NbMnPd6 [P4/mmm, No. 123] by r2SCAN → unit cell volume 120.7 Å³, number of formula units Z 1, volume per atom 15.09 Å³
Y6CN2S2 [C2/m] by r2SCAN → unit cell volume 419.5 Å³, number of formula units Z 2, volume per atom 19.07 Å³
MoO2 [I4/m, No. 87] by r2SCAN → unit cell volume (72 atoms) 900.0 Å³
C5H8F4N2O [C2/c] by rVV10 → unit cell volume (Z = 4) 692.1 Å³
K2AgSbBr6 [Fm-3m, No. 225] by LDA → unit cell volume (40 atoms) 1293 Å³
hcp Ag [P63/mmc] by CHGNet 0.3.0 (machine-learned potential) → unit cell volume 35.98 Å³, number of atoms in the cell 2
Fe3Pt2Pd [P4/mmm, No. 123] by PET-OMat-S (machine-learned potential) → unit cell volume (Z = 1) 78.38 Å³, volume per atom 13.06 Å³
B4NP2As [Cm] by PBEsol → unit cell volume 167.1 Å³, number of formula units Z 2, volume per atom 10.44 Å³
Cu2MgHfTe4 [P-42m, No. 111] by r2SCAN+rVV10 → unit cell volume 234.4 Å³, number of atoms in the cell 8
MnCl3 [C2/m] by r2SCAN+rVV10 → unit cell volume (Z = 4) 368.0 Å³
KPrTe2 [R-3m, No. 166] by PBE → unit cell volume (hexagonal axes, Z = 3) 464.8 Å³
Pb3CdTe4 [Imma] by PBEsol → unit cell volume 1021 Å³, number of formula units Z 4
Sc4Pb5Ge3 [Cm, No. 8] by r2SCAN → unit cell volume 557.1 Å³, number of atoms in the cell 24
Li5PO [P4/mmm, No. 123] by OFR2 → unit cell volume (7 atoms) 76.33 Å³
zinc-blende CdSe by PBEsol → unit cell volume 224.9 Å³, number of atoms in the cell 8
Cu3Al5 [C2/m, No. 12] by r2SCAN → unit cell volume 223.1 Å³, number of atoms in the cell 16